Calculated properties

## monoclinic intermetallic Sr2Pd3Sn2 (space group C2/m)
r2SCAN results
Re εr at 633 nm wavelength: -2.8
ε2 at 633 nm: 13

## orthorhombic intermetallic Ca2Ni2Sn (space group Immm)
r2SCAN results
Re εr at 633 nm wavelength: -4.3
ε2 at 633 nm: 13

## orthorhombic intermetallic Sc3Ag (space group Immm)
r2SCAN results
Re εr at 633 nm wavelength: -1.5
ε2 at 633 nm: 15

## monoclinic magnesium nickel arsenide Mg3Ni7As4 (space group C2/m)
r2SCAN results
Re εr at 633 nm wavelength: 0.38
ε2 at 633 nm: 16

## orthorhombic intermetallic YCu10Zn2 (space group Fmmm)
r2SCAN results
Re εr at 633 nm wavelength: -14
ε2 at 633 nm: 11

## monoclinic intermetallic Ba3Cu2Ga2 (space group C2/m)
r2SCAN results
Re εr at 633 nm wavelength: -5.0
ε2 at 633 nm: 15

## hexagonal titanium monotelluride (TiTe) (space group P-6m2)
r2SCAN results
Re εr at 633 nm wavelength: 9.1
ε2 at 633 nm: 18

## monoclinic intermetallic Zn5GaAl6 (space group P2/m)
r2SCAN results
Re εr at 633 nm wavelength: -24
ε2 at 633 nm: 36

## orthorhombic lanthanum gold germanide LaAu5Ge2 (space group Immm)
r2SCAN results
Re εr at 633 nm wavelength: -2.6
ε2 at 633 nm: 20

## Mg3Ag7Ga2 (space group I4/mmm)
r2SCAN results
Re εr at 633 nm wavelength: -9.1
ε2 at 633 nm: 13

## Ta2Co3Au2 (space group R-3m)
r2SCAN results
Re εr at 633 nm wavelength: 2.4
ε2 at 633 nm: 23

## SrAg5Ga7 (space group Imm2)
r2SCAN results
Re εr at 633 nm wavelength: -18
ε2 at 633 nm: 25

## hexagonal Rh2Mg4GeSi (space group P-6m2)
r2SCAN results
Re εr at 633 nm wavelength: 0.55
ε2 at 633 nm: 16

## hexagonal zirconium cobalt germanide Zr6CoGe2 (space group P-62m)
r2SCAN results
Re εr at 633 nm wavelength: -0.90
ε2 at 633 nm: 18

## hexagonal intermetallic Ru4Ir3 (space group P6_3/m)
r2SCAN results
Re εr at 633 nm wavelength: 3.9
ε2 at 633 nm: 43

## RuSbTe (space group Pmn21)
r2SCAN results
Re εr at 633 nm wavelength: 16
ε2 at 633 nm: 11

## tetragonal zirconium titanium zinc carbide ZrTi2ZnC (space group P4/mmm)
r2SCAN results
Re εr at 633 nm wavelength: 9.3
ε2 at 633 nm: 20

## orthorhombic intermetallic Pd3CuAg2 (space group Cmmm)
r2SCAN results
Re εr at 633 nm wavelength: -8.3
ε2 at 633 nm: 15

## orthorhombic intermetallic CaZn7Al5 (space group Imm2)
r2SCAN results
Re εr at 633 nm wavelength: -25
ε2 at 633 nm: 37

## monoclinic intermetallic La3Pt3Ga8 (space group C2/m)
r2SCAN results
Re εr at 633 nm wavelength: -2.2
ε2 at 633 nm: 25

## tetragonal strontium ruthenium arsenide SrRu2As2 (space group I4/mmm)
r2SCAN results
Re εr at 633 nm wavelength: 5.1
ε2 at 633 nm: 14

## tetragonal intermetallic MoPd2Cu (space group P4/mmm)
r2SCAN results
Re εr at 633 nm wavelength: 0.04
ε2 at 633 nm: 29

## In7Sn2Bi3 (space group P2/m)
r²SCAN+rVV10 results
Re εr at 633 nm wavelength: -35
ε2 at 633 nm: 28

## orthorhombic tin arsenide SnAs3 (space group Pmm2)
r2SCAN results
Re εr at 633 nm wavelength: -5.1
ε2 at 633 nm: 31

## orthorhombic Ba7Ge3N2 (space group Cmmm)
r2SCAN results
Re εr at 633 nm wavelength: 8.2
ε2 at 633 nm: 13

## monoclinic Zr4CS (space group C2/m)
r2SCAN results
Re εr at 633 nm wavelength: 1.5
ε2 at 633 nm: 18

## orthorhombic intermetallic BaLa5Ag6 (space group Cmmm)
r2SCAN results
Re εr at 633 nm wavelength: -1.4
ε2 at 633 nm: 12

## tetragonal zirconium molybdenum boride Zr2MoB2 (space group P4/mbm)
r2SCAN results
Re εr at 633 nm wavelength: 1.9
ε2 at 633 nm: 14

## Sc2BiS (space group R3m)
r2SCAN results
Re εr at 633 nm wavelength: 0.94
ε2 at 633 nm: 18

## Sc6Mg2ON (space group Fm-3m)
r2SCAN results
Re εr at 633 nm wavelength: 6.3
ε2 at 633 nm: 17

## NbV3W2 (space group Cmmm)
r2SCAN results
Re εr at 633 nm wavelength: 2.7
ε2 at 633 nm: 26

## tetragonal lanthanum nickel platinum silicide La2Ni3PtSi4 (space group P-4m2)
r2SCAN results
Re εr at 633 nm wavelength: 1.4
ε2 at 633 nm: 13